Cl1 In1 K6 S4 (space group P6_3mc) was studied in r2SCAN+rVV10, where its volume equals 28 Å³ per atom.
Within r2SCAN, the Ba4 Er1 O12 Ru3(11-1) surface (space group Cm) (top layer BaO, then BaO3, from the bulk band edges) (remark: 4f levels left out) is found to have a surface electron affinity of 3.1 eV.